Simulation summary

compound	symmetry	functional	formation energy [eV per atom]
ZrNiPd2	P4/mmm, tetragonal	PBEsol	-0.7